Computed values

DFT (r2SCAN) predicts that a random alloy of Ti0.625Zr0.375O2 (space group Pbca) has a formation energy of -3.43 eV per atom.

DFT (r2SCAN) predicts that bismuthyl fluoride (space group R-3m) has an electrons per atom (filled shells, F 2p) of 5.7 and a band centre from the valence band top (filled shells, F 2p) of -3.48 eV.

r²SCAN with spin–orbit coupling gives Ti3Ni4Bi2Sb2 (titanium nickel bismuth antimonide) (space group I-42m) (remark: The undoped crystal's own electrons and holes change the coefficient by 10 μV/K or more up to 10¹⁹ per cm³ at 600 K and up to 10²⁰ at 900 K, and the second set's often at heavier doping and lower temperature too. Those values, of which some even have their sign reversed, hang on the gap, and on giving electrons and holes the same relaxation time. HSE06 gives these bands a gap of 0.63 eV) a undoped conductivity over relaxation time (300 K) of 7.2e-05 ×10¹⁸ per Ω m s, a undoped conductivity over relaxation time (600 K) of 0.044 ×10¹⁸ per Ω m s and a undoped conductivity over relaxation time (900 K) of 0.47 ×10¹⁸ per Ω m s.

hybrid DFT (HSE06) predicts that C19H14F3OP (space group P-1) has a calculated band gap of 4.95 eV.

DFT (r2SCAN) gives the (20-1) surface of Ho2HgO4 (space group C2/m) (remark: 4f levels left out) a surface semilocal ionisation energy of 6.24 eV and a surface semilocal electron affinity of 3.36 eV.

r²SCAN+rVV10 gives EuAu3(CN)6·3H2O (space group P63/mcm) an elastic constant (C11) of 34.5 GPa, an elastic constant (C12) of 28.8 GPa, an elastic constant (C13) of 46.3 GPa, an elastic constant (C33) of 155 GPa and an elastic constant (C44) of 21.8 GPa.

r²SCAN+rVV10 gives CsGdZnTe3 (cesium gadolinium zinc telluride) (space group Cmcm) a mean on site force constant (Cs) of 26 N/m, a mean on site force constant (Gd) of 99 N/m, a mean on site force constant (Zn) of 71 N/m and a mean on site force constant (Te) of 84 N/m.

r²SCAN+rVV10 predicts that cubic PbTe(100) on a cubic RuSi(100) substrate has a work of separation of 1.55 J/m², a shortest distance across of 2.67 Å and an interface dipole of -0.159 eV.

r²SCAN+rVV10 gives P-4m2 InGaSb2(100) [zincblende (110)] on P4/ncc Sr3SiO5(101) a work of separation of 0.76 J/m², a shortest distance across of 2.12 Å and an interface dipole of 1.46 eV.

DFT (PBEsol) gives PuF3 (space group P63/m) a net magnetic moment of 1.25 μB per atom.

DFT (r2SCAN) gives La2TiPt4Ga3 (space group P-4m2) a calculated band gap with spin-orbit coupling of 0.00 eV.

hybrid DFT (HSE06) predicts that the Li-Sn pair (LiZn–SnIn) in indium gallium zinc oxide (space group P2/m) (ordered alloy) has a binding energy (positive if they attract) (Fermi level at the valence band's top) of -0.14 eV, a binding energy (positive if they attract) (Fermi level at mid-gap) of 0.35 eV, a binding energy (positive if they attract) (Fermi level at the conduction band's bottom) of 0.35 eV and a binding energy (positive if they attract) (between neutral defects) of 2.74 eV.

DFT (r2SCAN) predicts that Zn2V2O7 (space group P-1) has a mean Bader basin volume (Zn) of 9.7 Å³, a mean Bader basin volume (V) of 7.2 Å³ and a mean Bader basin volume (O) of 14.6 Å³.

DFT (r2SCAN) gives Sb3 Si1 Zr5 (space group P63/mcm) a plasma energy of 2.6 eV, a root mean square Fermi speed of 0.35 ×10⁶ m/s, a states of both spins at Fermi level of 0.43 per eV per atom, an electron phonon coupling lambda of 0.35, a transport electron phonon coupling of 0.34 and a phonon energy below which half of the transport coupling lies of 18 meV.

DFT (r2SCAN) gives La4MgRu intermetallic (space group F-43m) a field gradient Vzz (Mg) of -0.27 ×10²¹ V/m², a field gradient's asymmetry (Mg) of 0.00, a quadrupole coupling size (Mg) of 1.31 MHz, a highest NQR line (Mg) of 0.393 MHz, a field gradient Vzz (Ru) of 6.60 ×10²¹ V/m² and a field gradient's asymmetry (Ru) of 0.00.

DFT (r2SCAN) gives Na3Li3HgCl8 (sodium lithium mercury chloride) (space group R-3m) an energy above hull of 19 meV/atom, a cohesive energy of 3.06 eV/atom, a density of 3.02 g/cm³ and a formation energy with spin-orbit coupling of -1.805 eV/atom.

r²SCAN+rVV10 predicts that monolayer Bi2Se3/Co(10-10) (remark: the sheet didn't stay whole) has a unrelaxed work of separation of 2.878 J/m², a spacing of 1.989 Å, a work function of the contact of 4.817 eV and a change of vacuum level on adding the sheet of 0.141 eV.

r²SCAN+rVV10 predicts that BaCu2SiSe3S (space group P1) has an elastic constant (C24) of -6.0 GPa, an elastic constant (C25) of 0.1 GPa, an elastic constant (C26) of -4.4 GPa, an elastic constant (C34) of 0.2 GPa, an elastic constant (C35) of -1.8 GPa and an elastic constant (C36) of 1.6 GPa.

r²SCAN+rVV10 gives cubic BaNbO3(100) on an orthorhombic SrHfO3(010) substrate (remark: this method failed a lab check: work of separation) a work of separation of 2.96 J/m².

hybrid DFT (HSE06) gives Ba1 Li2 S4 Si1 (space group I-42m) a calculated band gap of 3.71 eV.

HSE06 with spin–orbit coupling gives W3MoS8 (space group P-6m2) a undoped Seebeck coefficient (a, 600 K) of -168 μV/K and a undoped Seebeck coefficient (a, 900 K) of -94 μV/K.

DFT (r2SCAN) predicts that U3Cu2Sb3 (uranium copper antimonide) (space group P63/mmc) has a net spin moment (with spin-orbit coupling) of 8.48 μB per formula unit.

DFT (r2SCAN) predicts that C2 S1 Ti3 (space group P63/mmc) has a resistivity times mean free path along worst axis of 39.2 ×10⁻¹⁶ Ω m².

DFT (r2SCAN) predicts that HfAl7 (space group Fm-3m) has a states at Fermi level with spin-orbit coupling of 0.50 per eV per atom and a cohesive energy with spin-orbit coupling of 4.04 eV/atom.